BaRh<sub>2</sub>P<sub>2</sub> [#139] by r²SCAN+rVV10 -> unit cell volume (Z = 2) 195.6 Å³
ordered Hf<sub>0.75</sub>Zr<sub>0.25</sub> [#44] by r²SCAN -> unit cell volume (8 atoms) 181.1 Å³, volume per atom 22.64 Å³
ScGa<sub>2</sub>AlN<sub>4</sub> [#8] by MACE-MPA-0 (machine-learned potential) -> volume of the conventional unit cell 478.3 Å³, number of formula units Z 6
cubic PbTiO<sub>3</sub> by PBE -> conventional cell volume (5 atoms) 62.56 Å³